Calculated properties

Compound & Space group & Method & Result \\
\hline
monoclinic Ag2La8Sn & C2/m & r²SCAN & unit-cell volume 707.5 Å³; number of formula units Z 2 \\
hexagonal Al5C3N & P63/mmc & r2SCAN+rVV10 & unit-cell volume (Z = 2) 198.9 Å³ \\
tetragonal CrNbO5 & P4/n & r2SCAN+U+rVV10 & unit-cell volume 178.1 Å³; number of formula units Z 2 \\
orthorhombic Bi2I4O13 & P212121 & HSE & unit-cell volume (Z = 4) 1233 Å³ \\
monoclinic Ag3S2SbSe2 & C2 & r²SCAN & unit-cell volume 412.0 Å³; number of formula units Z 2 \\
Bi-IV & Cmce & GGA-PBEsol & unit-cell volume (16 atoms) 491.6 Å³ \\
monoclinic GaInSb2Se2Te4 & Pm & BEEF-vdW & unit-cell volume 314.0 Å³; number of formula units Z 1 \\
diamond cubic Si & Fd-3m & GFN1-xTB (tight binding) & unit-cell volume (8 atoms) 175.9 Å³; volume per atom 21.98 Å³ \\